Computed values

- Sr2BiAlTe5 in Cmc21: r2SCAN+rVV10 and r2SCAN second-order elastic constant C44 13.9 GPa, second-order elastic constant C55 32.4 GPa, second-order elastic constant C66 18.5 GPa
- MoNiSi in P21/m: r²SCAN unscreened Drude ħω_p 2.10 eV, smallest principal value of unscreened ħω_p 1.80 eV, energy of the lowest plasmon mode 22.32 eV, solar absorptance αs (opaque) 45 %, visible transmittance T_vis at a film thickness of 10 nm 22 %, energy width ΔE of the hyperbolic window 0.00 eV
- SrIrIn in Pnma: HSE calculated VBM–CBM gap 0.00 eV
- NiRh4Pd in P4/mmm: r²SCAN B0 220 GPa